First-principles data

- tetragonal Al4Co2Fe (#139): PBEsol+DMFT largest lasting magnetic moment of any d shell in the paramagnetic regime 0.179 μ_B, largest instantaneous d-electron local moment 1.633 μ_B, quasiparticle mass enhancement 1.393
- rhombohedral CaHfO6Y2 (#146): r2SCAN mean atomic volume 14.0 Å^3/atom
- hexagonal Rh3Zr5 (#193): r2SCAN T_c (μ* = 0.10) 8.9 K, T_c (μ* = 0.16) 6.4 K
- fcc Au(100) contact to monoclinic Ga2O3(100): r²SCAN+rVV10 with HSE06 band edges (remark: this method failed a lab check: a barrier's change between two metals on one substrate) electron Schottky barrier 0.38 eV, hole Schottky barrier 3.79 eV; vs experimental value: Au on Ga2O3 (β): Schottky barrier for electrons 1.38 eV (I-V)
- rhombohedral FHMg10O11Zn (#166): HSE06 theoretical bandgap 5.11 eV
- Im-3m Na(110) on I4/m Hf5Te4(100), fit 2: r²SCAN+rVV10 separation work 0.548 J/m², closest atomic contact across the interface 3.07 angstrom, interfacial contact potential -0.595 eV
- tetragonal MnV7 (#139): HSE06 lowest optical phonon frequency at Γ (imaginary shown as negative) 110.6 1/cm
- rhombohedral NiO6PtSr3 (#167): r²SCAN+U Curie–Weiss θ -3.9 K
- rhombohedral Sb2SnTe4 (#166), point defect Cr_Sb, 1 in 8: HSE06 (remark: doubtful: it includes the strain energy of another functional's geometry) substitutional energy -0.65 eV
- monoclinic CdPbSe4Sn2 (#12): r2SCAN lowest optical phonon frequency at Γ (imaginary shown as negative) 22.97 1/cm
- monoclinic RbS4SiY (#4): PBEsol, at the ground state's structure estimated energy separation from the Ce³⁺ 5d state to the conduction band minimum 0.63 eV
- tetragonal zirconium silicon telluride (#129), neutral point defect v_Te, Te-rich: r²SCAN+rVV10 formation energy E_f 3.11 eV
- rhombohedral rhodium(III) sulfide (#167): r2SCAN theoretical density 6.14 g/cm^3, E_hull (compound itself excluded from the hull) -24 meV/atom, crystal binding energy relative to isolated atoms 4.56 eV atom⁻¹; vs experimental value: Rh2S3 (Pbcn): cohesive energy 4.61 eV per atom; Rh2S3 (orthorhombic, Pbcn): density 6.4 g/cm³
- monoclinic Cl6MgZn2 (#12), on the lattice of MgMn2Cl6: HSE06+BSE binding energy E_b of the lowest-energy direct exciton 1.299 eV, optical gap (lowest bright exciton) 5.062 eV, BSE refractive index at 589 nm 1.916
- monoclinic LiSTe2 (#8): PBEsol near-Fermi-level density of states (DOS, window half-width ≈ 0.2 eV) 0.324 states/eV per atom, mean Fermi velocity ⟨v_F⟩ 4.090 10⁵ m/s, Drude plasma energy ħω_p averaged over directions 2.510 eV, orientationally averaged ρλ figure of merit 36.67 10⁻¹⁶ Ω m²
- monoclinic Br4I2NpRb2 (#12): HSE06 theoretical minimum direct band gap 2.80 eV
- monoclinic Al3C3Cr4Nb2 (#15): r2SCAN largest sphere-integrated spin magnetic moment 1.17 μ_B, total energy of the lowest non-AM ordering minus that of the lowest AM ordering -33 meV per magnetic atom
- cubic Al7Ta (#225): r2SCAN magnetic moment per atom 0.00 μB/atom
- glassy Fe-Cr-B-Si (25 at.% Cr, 11 at.% B and 5 at.% Si, balance Fe): r2SCAN (remark: a learned potential made the glass) harmonic specific heat at 100 K 0.244 J/g·K, harmonic specific heat at 150 K 0.343 J/g·K, harmonic specific heat at 200 K 0.399 J/g·K, harmonic specific heat at 250 K 0.433 J/g·K, harmonic specific heat at 300 K 0.454 J/g·K, harmonic specific heat at 400 K 0.477 J/g·K
- trigonal LiScSe2 (#164), on the lattice of LiScS2: TASK theoretical lowest direct bandgap 2.401 eV
- hexagonal CuEr3S7Sn (#173), point defect N_S, site 2b at 1/3 2/3 0.82: DD-RSH-CAM (remark: further charges may be stable; 4f levels left out) acceptor ionization energy (-/0) 1.47 eV, E_c − ε(-/0) 1.40 eV
- hexagonal aluminum diboride (#191), -0.5% uniaxial strain along [0001]: OFR2 mean atomic volume 8.5 Å^3/atom
- Ta(110) on BaO-ended BaZrO3(001) (cubic perovskite structure): r²SCAN+rVV10 with HSE06 band edges electron Schottky barrier 0.49 eV
- hexagonal Sc2O2S(0001) with a fcc Ag(111) overlayer: r²SCAN+rVV10 (remark: this method failed a lab check: work of separation) separation work 0.616 J/m²
- tetragonal Ba2Ge4MgPt3 (#115): r2SCAN hyperbolic bandwidth 0.00 eV, ⟨ε_2^inter⟩ (800–2500 nm) 29
- B-type gadolinium pyrosilicate(001) surface: r2SCAN γ_surf 0.90 J/m²
- monoclinic BaNiO4Sr2 (#15), at 5 GPa: HSE06 mean atomic volume 15.6 Å^3/atom
- monoclinic Mg2N3Nb (#15), at 300 K: r2SCAN median v_g (heat carriers, lowest-κ direction) 2.7 km/s, median heat-carrier lifetime in the least thermally conductive direction 21 ps
- hexagonal CaIn2 (#194): r2SCAN avg. on-site spring constant k of Ca 57 N/m, avg. on-site spring constant k of In 86 N/m
- orthorhombic Ni4Pd13Sn3 (#74): r2SCAN bulk modulus 167 GPa
- triclinic WO3 (P-1), (010) surface, ending in 2 O over W2O4, from the bulk band edges: r2SCAN VBM depth below vacuum 8.13 eV
- rhombohedral Ac3O8Rb4Tl (#166): r2SCAN principal component of the electric field gradient at the thallium site 7.46 ×10²¹ V/m², asymmetry parameter η of the Tl EFG tensor 0.03, principal component of the electric field gradient at the actinium site 45.2 ×10²¹ V/m², asymmetry parameter η of the Ac EFG tensor 0.19